First-principles data

Y3PtGa3Si2 [P-62m] was studied in r2SCAN, where its ΔE_hull equals 102 meV atom⁻¹, its cohesive energy per atom equals 4.85 eV per atom, its electronic DOS g(E_F) equals 0.41 per eV per atom, its unrenormalised electronic heat capacity coefficient equals 8.64 mJ/(mol K²), its volumetric mass density equals 6.96 g cm⁻³ and its E_form (SOC) equals -0.859 eV per atom.

Within PBEsol+DMFT, WMoAsPBr2 [P3m1] (superlattice with 2/2 periodicity) is found to have a Sommerfeld coefficient γ of 1.356 mJ/(mol K²).

Sc2Mn3Ni [C2/m] was studied in r2SCAN, where its ΔE_hull equals 20 meV atom⁻¹, its cohesive energy per atom equals 3.96 eV per atom, its electronic DOS g(E_F) equals 0.89 per eV per atom, its unrenormalised electronic heat capacity coefficient equals 12.60 mJ/(mol K²) and its volumetric mass density equals 5.43 g cm⁻³.

Within r2SCAN, ErPtAl [Pnma] (remark: 4f levels left out) is found to have a ΔE_hull of 0.0 meV atom⁻¹, an electronic DOS g(E_F) of 0.41 per eV per atom, an unrenormalised electronic heat capacity coefficient of 2.88 mJ/(mol K²), a volumetric mass density of 11.28 g cm⁻³ and an E_form (SOC) of -1.268 eV per atom.

Gd3Te2Se2 [C2/m] was studied in r²SCAN+rVV10, where its ΔE_hull equals 4 meV atom⁻¹, its cohesive energy per atom equals 5.21 eV per atom, its electronic DOS g(E_F) equals 0.31 per eV per atom, its unrenormalised electronic heat capacity coefficient equals 5.18 mJ/(mol K²), its volumetric mass density equals 6.80 g cm⁻³ and its E_form (SOC) equals -1.882 eV per atom.

HfNi4Ru [F-43m] was studied in r2SCAN, where its ΔE_hull equals 65 meV atom⁻¹, its cohesive energy per atom equals 5.48 eV per atom, its electronic DOS g(E_F) equals 1.26 per eV per atom, its unrenormalised electronic heat capacity coefficient equals 17.88 mJ/(mol K²), its volumetric mass density equals 11.39 g cm⁻³ and its E_form (SOC) equals -0.272 eV per atom.

The (110) surface plane of Sc5FeZn4 [P4/mmm] (6.8 Å thick) was studied in PBEsol+DMFT, where its Sommerfeld coefficient γ equals 27.84 mJ/(mol K²).

Within r²SCAN+rVV10, Al2BiAs [I-42d] is found to have a constant-volume heat capacity (Cv, 50 K) of 29.6 J/(mol K), a constant-volume heat capacity (Cv, 100 K) of 54.0 J/(mol K), a constant-volume heat capacity (Cv, 200 K) of 80.8 J/(mol K), a constant-volume heat capacity (Cv, 298 K) of 90.4 J/(mol K), a constant-volume heat capacity (Cv, 600 K) of 97.2 J/(mol K) and a constant-volume heat capacity (Cv, 1000 K) of 98.8 J/(mol K).

Within r²SCAN+rVV10, PuCBr [C2/m] is found to have a ΔE_hull of 0.0 meV atom⁻¹, a cohesive energy per atom of 5.41 eV per atom, an electronic DOS g(E_F) of 0.15 per eV per atom, an unrenormalised electronic heat capacity coefficient of 1.05 mJ/(mol K²), a volumetric mass density of 8.57 g cm⁻³ and an E_form (SOC) of -1.114 eV per atom.

Ni12Sn3Si [P4/mmm] was studied in r2SCAN, where its ΔE_hull equals 13 meV atom⁻¹, its cohesive energy per atom equals 4.59 eV per atom, its electronic DOS g(E_F) equals 0.39 per eV per atom, its unrenormalised electronic heat capacity coefficient equals 14.7 mJ/(mol K²), its volumetric mass density equals 9.41 g cm⁻³ and its E_form (SOC) equals -0.197 eV per atom.

WRuPd [Cmcm] was studied in r2SCAN, where its ΔE_hull equals 64 meV atom⁻¹, its cohesive energy per atom equals 6.12 eV per atom, its electronic DOS g(E_F) equals 0.74 per eV per atom, its unrenormalised electronic heat capacity coefficient equals 5.22 mJ/(mol K²), its volumetric mass density equals 14.78 g cm⁻³ and its E_form (SOC) equals 0.009 eV per atom.

Within r2SCAN, Ca2Au4Zn3In [P-4m2] is found to have a ΔE_hull of 34 meV atom⁻¹, a cohesive energy per atom of 3.00 eV per atom, an electronic DOS g(E_F) of 0.41 per eV per atom, an unrenormalised electronic heat capacity coefficient of 9.6 mJ/(mol K²), a volumetric mass density of 9.42 g cm⁻³ and an E_form (SOC) of -0.542 eV per atom.

Pd9ZnSb2 [P4/mmm] was studied in r2SCAN, where its ΔE_hull equals 25 meV atom⁻¹, its cohesive energy per atom equals 4.01 eV per atom, its electronic DOS g(E_F) equals 0.27 per eV per atom, its unrenormalised electronic heat capacity coefficient equals 7.7 mJ/(mol K²), its volumetric mass density equals 11.2 g cm⁻³ and its E_form (SOC) equals -0.381 eV per atom.

Tl2Te3O7 [P-1] was studied in r2SCAN, where its constant-volume heat capacity (Cv, 50 K) equals 90 J/(mol K), its constant-volume heat capacity (Cv, 100 K) equals 149 J/(mol K), its constant-volume heat capacity (Cv, 200 K) equals 214 J/(mol K), its constant-volume heat capacity (Cv, 298 K) equals 247 J/(mol K), its constant-volume heat capacity (Cv, 600 K) equals 282 J/(mol K) and its constant-volume heat capacity (Cv, 1000 K) equals 293 J/(mol K).

Within r2SCAN, RbH3P2O6 [P-1] is found to have a constant-volume heat capacity (Cv, 50 K) of 49 J/(mol K), a constant-volume heat capacity (Cv, 100 K) of 85 J/(mol K), a constant-volume heat capacity (Cv, 200 K) of 132 J/(mol K), a constant-volume heat capacity (Cv, 298 K) of 164 J/(mol K), a constant-volume heat capacity (Cv, 600 K) of 228 J/(mol K) and a constant-volume heat capacity (Cv, 1000 K) of 264 J/(mol K).

Within PBEsol+DMFT, the (10-10) surface plane of RhCo2NiAl4 [R-3m] (3.5 Å thick) is found to have a Sommerfeld coefficient γ of 15.936 mJ/(mol K²).